Simulation summary

r2SCAN meta-GGA gives the Sr-Cu-Sn compound SrCuSn2 [No. 63] a superconducting gap of 0.061 meV, a London penetration depth of 51 nm, a coherence length of 1900 nm, a Sommerfeld coefficient with phonon enhancement of 4.6 mJ/(K² mol of formula units), a states of both spins at Fermi level of 0.34 per eV per atom and a plasma energy of 4.7 eV.
r2SCAN meta-GGA gives Y2HfN3 [P-3m1] a superconducting gap of 0.061 meV, a London penetration depth of 45 nm, a coherence length of 2200 nm, a Sommerfeld coefficient with phonon enhancement of 3.5 mJ/(K² mol of formula units), a states of both spins at Fermi level of 0.18 per eV per atom and a plasma energy of 5.2 eV.
r2SCAN meta-GGA gives the Zr-Hg compound ZrHg3 [No. 221] a superconducting gap of 0.25 meV, a gap spread of 50 %, a London penetration depth of 54 nm, a coherence length of 240 nm, a Sommerfeld coefficient with phonon enhancement of 13 mJ/(K² mol of formula units) and a states of both spins at Fermi level of 0.82 per eV per atom.
PBEsol+SOC gives strontium yttrium platinum arsenide (SrYPt2As2) [No. 194] a superconducting gap of 0.086 meV, a London penetration depth of 65 nm, a coherence length of 940 nm, a Sommerfeld coefficient with phonon enhancement of 7.2 mJ/(K² mol of formula units), a states of both spins at Fermi level of 0.35 per eV per atom and a plasma energy of 3.7 eV.